DFT results

Crystal & Space group & Functional & VB1–VB2 splitting in the spin channel of the VBM [eV] \\
\hline
HfV2MoO6 & R3, #146 & r²SCAN+U & 0.00 \\